We ran HSE06 on the (101) surface of Ba2ZnGe2O7 (P-421m) (ending in O (out of GeO) over Ba, 2 O, Ge (out of GeO) and ZnO, from the bulk band edges) and found that its surface ionization energy is 6.66 eV. We ran r2SCAN+rVV10 on orthorhombic ZrGeF$_6$ (Cmme, no. 67) and found that its V$_{zz}$(Zr) is 4.18 ×10²¹ V/m², its η$_Q$(Zr) is 0.25, its magnitude of C$_Q$(Zr) is 17.8 MHz, its max. NQR freq. (Zr) is 5.27 MHz, its V$_{zz}$(Ge) is -5.51 ×10²¹ V/m² and its η$_Q$(Ge) is 0.21. When β-elemental tin (I4$_1$/amd, no. 141) (+1% biaxial strain in the (110) plane) is calculated with LDA, the lowest optical-branch frequency at the BZ center (negative for an imaginary mode) is 45.84 1/cm. We ran r2SCAN on trigonal ReRb$_2$F$_6$ (P$\bar{3}$m1, no. 164) and found that its V$_{zz}$(Rb) is -0.86 ×10²¹ V/m², its η$_Q$(Rb) is 0.00, its magnitude of C$_Q$(Rb) is 2.76 MHz, its max. NQR freq. (Rb) is 1.38 MHz, its V$_{zz}$(Re) is 6.67 ×10²¹ V/m² and its η$_Q$(Re) is 0.00. We ran r2SCAN+U on triclinic MnCs$_3$O$_3$ (P$\bar{1}$, no. 2) and found that its stiffness matrix element C$_{24}$ is -9.0 GPa, its stiffness matrix element C$_{25}$ is 3.3 GPa, its stiffness matrix element C$_{26}$ is 2.5 GPa, its stiffness matrix element C$_{34}$ is -9.7 GPa, its stiffness matrix element C$_{35}$ is 3.3 GPa and its stiffness matrix element C$_{36}$ is 0.2 GPa. We ran r2SCAN on cubic NiMoZrHf (F$\bar{4}$3m, no. 216) and found that its ε″ (interband, 3 eV) is 14 and its ε″ (interband, 5 eV) is 11. When trigonal Al$_2$Pt$_2$LaZn (P$\bar{3}$m1, no. 164) (on the lattice of MgLaPt2Al2) is calculated with PBEsol, the lowest optical-branch frequency at the BZ center (negative for an imaginary mode) is 56.48 1/cm. When the Cd$_\text{Se}$ defect in orthorhombic Be$_2$CdSe$_3$ (Fdd2, no. 43) (site 16b at 0.03 0.42 0.62) is calculated with r2SCAN with HSE06 band edges, the (+2/+1) charge transition level above the VBM is 1.65 eV, the (+2/+1) charge transition level below the CBM is 1.69 eV, the (+1/0) charge transition level above the VBM is 1.94 eV, the donor ionization energy (+1/0) is 1.40 eV, the acceptor ionization energy (0/-1) is 2.64 eV and the (0/-1) charge transition level below the CBM is 0.71 eV.